Computed values

We ran PBEsol+DMFT on Fe2P-type CoNiP and found that its electronic specific heat coefficient is 6.984 mJ/(mol K²).
When NbMoO₅ (P4/nmm) is calculated with PBEsol+DMFT, the electronic specific heat coefficient is 9.597 mJ/(mol K²).
When TaMo₃S₇Se (P3m1) is calculated with PBEsol+DMFT, the electronic specific heat coefficient is 6.01 mJ/(mol K²).
When V₂Si (I4/mcm) is calculated with PBEsol+DMFT, the electronic specific heat coefficient is 10.086 mJ/(mol K²).